First-principles data

Cd5Hg2S7 [R3m, #160]; r2SCAN; unit cell volume (hexagonal axes) 1078 Å³; number of atoms in the cell 42